Crystal	Space group	Case	Method	Remark	Result
TaNbRu3	Cmcm	-	BEEF-vdW	-	DOS near EF (about ±0.4 eV) 0.722 states/eV per atom
SnCo3Ge2	P6/mmm	-	r2SCAN meta-GGA	-	DOS near EF (about ±0.4 eV) 0.438 states/eV per atom
TiNb2WC2	Pm	N substituting for C (next to 5 Nb and 1 Ti), 1 in 8	HSE06 hybrid DFT	-	DOS near EF (about ±0.4 eV) 0.292 states/eV per atom
TiCoPdGa	I-4m2	-	HSE06 hybrid DFT	doubtful: the average over energy may be far from the value at the Fermi level itself, and can even change the other way	DOS near EF (about ±0.4 eV) 0.199 states/eV per atom
Hf2Co4AgAu	I4/mmm	-	r2SCAN meta-GGA	-	DOS near EF (about ±0.4 eV) 0.426 states/eV per atom; spin polarization around the Fermi energy -58.84 %; ω_max(Γ) of the simulation cell 250.5 cm⁻¹; highest spin magnetic moment among all atomic sites 0.793 μB; formation energy referenced to the P4/mmm phases of HfCo2Au and HfCo2Ag -0.547 meV/atom
NbCo	P63/mmc	-	r2SCAN+SOC	-	DOS near EF (about ±0.4 eV) 1.127 states/eV per atom
InAgO	Cmme	at 2.5 GPa	DFT-LDA	-	DOS near EF (about ±0.4 eV) 0.135 states/eV per atom
rock salt AlAs	-	-	DFT (PBEsol)	-	DOS near EF (about ±0.4 eV) 0.377 states/eV per atom
MnRh2WO8	P2/m	-	DFT (PBEsol)	doubtful: it relaxed to a cell whose proportions differ from the given one's by over 8%	DOS near EF (about ±0.4 eV) 0.451 states/eV per atom; spin polarization around the Fermi energy 13.35 %; highest spin magnetic moment among all atomic sites 2.522 μB
YAlGe	I4/mmm	neutral aluminum vacancy, 30-atom cell	mTASK	-	DOS near EF (about ±0.4 eV) 0.287 states/eV per atom
Mo2CrPtN	P4/mmm	neutral nitrogen vacancy, 30-atom cell	r2SCAN meta-GGA	doubtful	DOS near EF (about ±0.4 eV) 0.721 states/eV per atom; spin polarization around the Fermi energy -9.34 %; total spin moment ms of the cell 5.793 μB; highest spin magnetic moment among all atomic sites 2.240 μB
Hf3Ta4C7	P1	neutral carbon vacancy (site 5 of 7), 42-atom cell	vdW-DF3-opt2	-	DOS near EF (about ±0.4 eV) 0.272 states/eV per atom
In6Se3S5	R3m	-	r2SCAN+D4+SOC	-	DOS near EF (about ±0.4 eV) 0.323 states/eV per atom
Pt7Ni3	C2/m	spins ferromagnetic	r2SCAN meta-GGA	-	DOS near EF (about ±0.4 eV) 1.078 states/eV per atom; spin polarization around the Fermi energy -35.73 %; highest spin magnetic moment among all atomic sites 0.997 μB
Ba6Bi3N2	I4/mmm	+2% uniaxial strain along [110]	DFT (PBEsol)	-	DOS near EF (about ±0.4 eV) 1.133 states/eV per atom; strain energy 2.096 meV/atom; σ_uniaxial (tensile > 0) 0.809 GPa
Zr3Ti2Cu	P4/mmm	-	SOGGA	-	DOS near EF (about ±0.4 eV) 1.160 states/eV per atom